hafnon (HfSiO4), phosphorus substitutional on silicon (P_Si) by PBE0 (remark: some electrons of P_Si(-3) may be the host's own) => trap level E_t − E_v (-/3-) 6.89 eV
ordered Mg0.5Cd0.5Te (space group Cm, #8), fluorine substitutional on tellurium (F_Te), 2a position (0.07, 0, 0.69), optimal growth conditions for forming this defect by r2SCAN+rVV10 with HSE06 band edges => formation energy in the +1 charge state with the Fermi level at the valence band maximum 0.52 eV, formation energy in the -1 charge state with the Fermi level at the valence band maximum 3.62 eV, formation energy in the -2 charge state with the Fermi level at the valence band maximum 6.25 eV, formation energy in the -3 charge state with the Fermi level at the valence band maximum 9.14 eV
Ru2ZrBa3O9 (space group P6_3/mmc, #194), (10-11)-oriented surface by RPBE => DFT (RPBE) adsorption energy for H* -0.84 eV, *CH3 adsorption energy ΔE from RPBE -0.40 eV, ΔE(*H) − ΔE(*CH3) (GGA-RPBE) -0.43 eV
Mn3Nb2Si (space group R-3m, #166) by OFR2 => total magnetic moment per atom 0.51 μ_B/atom